HfSi₆ (space group Cmmm, no. 65) by r2SCAN meta-GGA → unit cell volume (14 atoms) 259.4 Å³